Computed values

Calculations on Cd2ZnS2Te (space group I-4m2) with r2SCAN yield a cell volume of 313.8 Å³, a number of atoms in the cell of 12 and a volume per atom of 26.15 Å³. Calculations on Pb<sub>2</sub>ZnWO<sub>6</sub> (lead zinc tungstate) (space group Fm-3m, cubic) with r2SCAN yield a cell volume (40 atoms) of 513.9 Å³. Calculations on MgB2C (space group Amm2) with r2SCAN yield a cell volume of 151.8 Å³ and a number of atoms in the cell of 16. Calculations on BaS<sub>2</sub> (barium disulfide) (space group Immm, orthorhombic) with PBEsol yield a cell volume of 175.2 Å³, a number of atoms in the cell of 6 and a volume per atom of 29.20 Å³. With r²SCAN+U, we obtain for CoGeTeO<sub>6</sub> (space group P-31c, trigonal) a cell volume (18 atoms) of 194.0 Å³. Calculations on Ga<sub>3</sub>AlNAs<sub>3</sub> (space group Pm, monoclinic) with MACE-MPA-0+D3(BJ) (machine-learned potential) yield a cell volume of 152.8 Å³, a number of atoms in the cell of 8 and a volume per atom of 19.10 Å³. With r2SCAN, we obtain for Li<sub>3</sub>ScIn<sub>4</sub> (space group R-3m, rhombohedral) a cell volume (hexagonal axes, 24 atoms) of 484.3 Å³ and a volume per atom of 20.18 Å³. With r2SCAN, we obtain for Lu<sub>2</sub>RuO<sub>5</sub> (space group P2<sub>1</sub>/c, monoclinic) a cell volume (32 atoms) of 379.2 Å³. Calculations on Pb<sub>4</sub>MgS<sub>3</sub>Se<sub>2</sub> (space group I4mm, tetragonal) with r2SCAN yield a cell volume (Z = 2) of 528.1 Å³ and a volume per atom of 26.40 Å³. Calculations on Na2SrCdSb2 (space group Pmc21) with r2SCAN yield a cell volume (12 atoms) of 355.0 Å³. With PBEsol, we obtain for CaPd<sub>3</sub>Ge (space group Imma, orthorhombic) a cell volume of 355.9 Å³ and a number of formula units Z of 4. Calculations on CuPt-ordered InGaSb2 (space group R3m) with PBE yield a cell volume (hexagonal axes, 12 atoms) of 399.2 Å³. With HSE06+D3(BJ), we obtain for ZrSnPtS<sub>6</sub> (space group P3m1, trigonal) a cell volume (Z = 1) of 180.9 Å³ and a volume per atom of 20.10 Å³. Calculations on Mo<sub>3</sub>Pt<sub>12</sub>Al (space group P4/mmm, tetragonal) with r2SCAN (remark: doubtful) yield a cell volume of 244.3 Å³ and a number of atoms in the cell of 16. With PBE, we obtain for TbTe (space group I4/mmm) (remark: not the ground state) a cell volume of 123.7 Å³, a number of atoms in the cell of 4 and a volume per atom of 30.93 Å³. With r2SCAN, we obtain for TiSi<sub>7</sub>C<sub>8</sub> (space group P3m1, trigonal) a cell volume of 170.7 Å³ and a number of formula units Z of 1. With PBE+U, we obtain for Gd5B8Ge2 (space group P4/mbm) a cell volume (Z = 2) of 445.2 Å³ and a volume per atom of 14.84 Å³. Calculations on Cs<sub>3</sub>Rb<sub>6</sub>Tl<sub>3</sub>Re<sub>12</sub>Te<sub>29</sub>Se (space group R3, rhombohedral) with r²SCAN+rVV10 yield a cell volume (hexagonal axes) of 5824 Å³ and a number of formula units Z of 3. With HSE06, we obtain for Fe4SbAs (space group Imma) a cell volume of 378.5 Å³ and a number of formula units Z of 4. With r²SCAN+SOC, we obtain for Pt<sub>2</sub>CuZn (space group I4/mmm, tetragonal) a cell volume of 110.2 Å³, a number of formula units Z of 2 and a volume per atom of 13.77 Å³. With PBEsol, we obtain for Zr5HfCN5 (space group P3m1) a cell volume of 142.7 Å³ and a number of atoms in the cell of 12. With r2SCAN, we obtain for Ru<sub>3</sub>Pt<sub>5</sub> (space group P4/mmm, tetragonal) a cell volume of 116.8 Å³ and a number of formula units Z of 1. Calculations on SrAg<sub>2</sub>As<sub>2</sub> (space group I4/mmm, tetragonal) with r2SCAN yield a cell volume of 222.4 Å³ and a number of formula units Z of 2. With r²SCAN+rVV10, we obtain for Au<sub>2</sub>TeS (space group Cm, monoclinic) a cell volume of 193.1 Å³, a number of atoms in the cell of 8 and a volume per atom of 24.14 Å³. With PBEsol, we obtain for δ-tungsten mononitride (space group P-6m2, hexagonal) a cell volume (Z = 1) of 20.11 Å³. Calculations on NbAs<sub>2</sub>S<sub>2</sub> (space group R3m, rhombohedral) with r²SCAN+D3 yield a cell volume (hexagonal axes, Z = 3) of 306.3 Å³. Calculations on VF<sub>3</sub> (vanadium(III) fluoride) (space group Fd-3m, cubic) with r2SCAN yield a cell volume of 1110 Å³ and a number of atoms in the cell of 64. With LAK, we obtain for CsNbB2O6 (space group Pmn21) a cell volume of 298.4 Å³ and a number of formula units Z of 2. Calculations on AlIn<sub>2</sub>GaN<sub>4</sub> (space group P-42m, tetragonal) with PBEsol yield a cell volume of 104.3 Å³ and a number of formula units Z of 1. With r2SCAN, we obtain for KCuAgBiCl<sub>6</sub> (space group R3, rhombohedral) a cell volume (hexagonal axes, 30 atoms) of 878.3 Å³. Calculations on K2NaYb3S6 (space group C2/m) with r2SCAN yield a cell volume (Z = 2) of 585.3 Å³. Calculations on VSTe (space group P3m1) with rVV10 yield a cell volume (6 atoms) of 137.2 Å³ and a volume per atom of 22.87 Å³.